DFT results

With r2SCAN+U, we obtain for Li3Fe3O8 in C2/m a unit-cell volume (28 atoms) of 273.8 Å³.
With MACE-MPA-0 (machine-learned potential), we obtain for WRh4 in I4/mmm a unit-cell volume of 145.3 Å³ and a number of formula units Z of 2.
Calculations on Ba2Ni2Ge2N in C2/m with r²SCAN yield a unit-cell volume (14 atoms) of 302.3 Å³.
Calculations on CuPdP2O7 in Cc with r2SCAN+rVV10 yield a unit-cell volume of 520.1 Å³ and a number of formula units Z of 4.
With HSE, we obtain for Y6NiSiGe in P-6 a unit-cell volume of 225.9 Å³, a number of formula units Z of 1 and a volume per atom of 25.10 Å³.
With r²SCAN, we obtain for RbCl in R3m a unit-cell volume (hexagonal axes, 12 atoms) of 432.5 Å³ and a volume per atom of 36.04 Å³.
Calculations on BeCd2Hg3Te6 in P3m1 with PET-MAD-S 1.6+D3(BJ) (machine-learned potential) yield a unit-cell volume of 391.3 Å³, a number of atoms in the cell of 12 and a volume per atom of 32.60 Å³.
Calculations on CdIn4P4S in R3m with PET-OMAD-S (machine-learned potential) yield a unit-cell volume (hexagonal axes, Z = 3) of 759.8 Å³.
With HSE, we obtain for Rb3P7 in R3c a unit-cell volume (hexagonal axes, Z = 6) of 1970 Å³ and a volume per atom of 32.84 Å³.
With AM05, we obtain for SrRu2SiP in I4mm a unit-cell volume of 172.8 Å³ and a number of formula units Z of 2.
With PET-OMat-S (machine-learned potential), we obtain for SnGeSi in Cm a unit-cell volume of 316.3 Å³ and a number of formula units Z of 4.
Calculations on In5P2Sb3 in Imm2 with r²SCAN yield a unit-cell volume of 621.9 Å³ and a number of atoms in the cell of 20.
With r2SCAN+SOC, we obtain for Zr3Ge3Ta2C2 in Fmmm a unit-cell volume (Z = 4) of 666.8 Å³.
With HSE, we obtain for Pd3Cu5 in Cmmm a unit-cell volume (Z = 2) of 211.3 Å³.
With r²SCAN, we obtain for KHf8B18 in P6/mmm a unit-cell volume (Z = 1) of 279.4 Å³.
With r²SCAN, we obtain for LiRu2Si2 in I4/mmm a unit-cell volume of 156.7 Å³ and a number of formula units Z of 2.